At the HSE06 + SOC level, free carriers (electrons) in Sr3SnTe4 (strontium tin telluride) [No. 123] shows a thermoelectric power at 600 K and a carrier density of 1e+18 cm⁻³ of -494 uV/K, a thermoelectric power at 600 K and a carrier density of 1e+19 cm⁻³ of -299 uV/K, a thermoelectric power at 600 K and a carrier density of 1e+20 cm⁻³ of -136 uV/K and a thermoelectric power at 600 K and a carrier density of 1e+21 cm⁻³ of -65 uV/K.